Q: What does BLYP give for SrPdPO6 (P312)?
A: The unit cell volume (Z = 1) is 118.9 Å³.

Task: estimate the DFT-r2SCAN result for Ce8BiTh3O24 (P3m1).
Answer: conventional cell volume (Z = 1) 496.8 Å³

Q: What does DFT-r2SCAN give for orthorhombic Y4BiTe3 (Cmmm, #65)?
A: The conventional cell volume (Z = 2) is 478.0 Å³.

Task: estimate the DFT-r2SCAN result for rocksalt TlBr.
Answer: volume of the conventional unit cell (8 atoms) 298.5 Å³ and volume per atom 37.32 Å³

Q: What does rVV10 give for tetragonal LuFeC2 (P4/nmm, #129)?
A: The unit cell volume is 89.10 Å³, the number of atoms in the cell is 8 and the volume per atom is 11.14 Å³.

Q: What does DFT-r2SCAN give for CdGeO3 (C222)?
A: The cell volume is 320.0 Å³ and the number of atoms in the cell is 20.

Task: estimate the rev-vdW-DF2 result for trigonal Sn3Mo3C4Ge2 (P3m1, #156).
Answer: unit cell volume 200.1 Å³, number of atoms in the cell 12 and volume per atom 16.68 Å³

Q: What does LAK give for hexagonal ScTe (P63/mmc, #194)?
A: The volume of the conventional unit cell is 211.5 Å³, the number of formula units Z is 4 and the volume per atom is 26.44 Å³.

Task: estimate the PET-OMat-S (machine-learned potential) result for monoclinic GeSi3 (P2/m, #10).
Answer: unit-cell volume (8 atoms) 169.1 Å³

Q: What does SevenNet-0 (machine-learned potential) give for BaAuSeF (P4/nmm)?
A: The volume of the conventional unit cell is 182.2 Å³ and the number of atoms in the cell is 8.

Task: estimate the HSE12s result for MgAl8 (I4/mmm).
Answer: cell volume (Z = 2) 303.4 Å³

Q: What does GFN1-xTB (tight binding) give for TaW2MoS8 (Pmm2)?
A: The unit cell volume (Z = 1) is 203.7 Å³ and the volume per atom is 16.98 Å³.

Q: What does PET-OMAD-S (machine-learned potential) give for cubic LiCu3 (Pm-3m, #221)?
A: The cell volume V is 45.64 Å³, the number of atoms in the cell is 4 and the volume per atom is 11.41 Å³.

Task: estimate the DFT-r2SCAN result for AuBe5-type UNi5.
Answer: unit cell volume 300.2 Å³ and number of atoms in the cell 24

Q: What does DFT (LDA) give for rhombohedral Sn3Te4 (R-3m, #166)?
A: The unit cell volume (hexagonal axes, 21 atoms) is 648.8 Å³.

Task: estimate the DFT (LDA) result for B1 InN.
Answer: cell volume V 100.0 Å³, number of formula units Z 4 and volume per atom 12.50 Å³

Task: estimate the DFT-HSE06 result for orthorhombic LaSc3Te6 (Cmc21, #36).
Answer: cell volume (Z = 4) 1358 Å³

Q: What does SevenNet-0 (machine-learned potential) give for Mn2IrZn2PtAl2 (P-4m2) (remark: doubtful: it relaxed to a cell whose proportions differ from the given one's by over 8%)?
A: The cell volume V (8 atoms) is 114.9 Å³.

Q: What does r2SCAN+SOC give for CsAuF6 (R-3m)?
A: The volume of the conventional unit cell (hexagonal axes) is 445.5 Å³ and the number of atoms in the cell is 24.

Task: estimate the AM05 result for PbCdH4 (P4/mmm).
Answer: cell volume (Z = 1) 73.35 Å³ and volume per atom 12.23 Å³

Q: What does DFT-r2SCAN give for monoclinic ScWMo4 (C2/m, #12)?
A: The cell volume (Z = 2) is 195.9 Å³ and the volume per atom is 16.32 Å³.

Q: What does MACE-MPA-0 (machine-learned potential) give for Zn2TeS (P4/mmm)?
A: The unit cell volume is 81.58 Å³ and the number of formula units Z is 1.

Q: What does DFT-PBEsol give for cubic IrCoAl2 (Fm-3m, #225)?
A: The cell volume V (Z = 4) is 200.0 Å³.

Task: estimate the DFT (LDA) result for rhombohedral Na4CuBr5 (R3m, #160).
Answer: cell volume V (hexagonal axes, Z = 3) 858.9 Å³ and volume per atom 28.63 Å³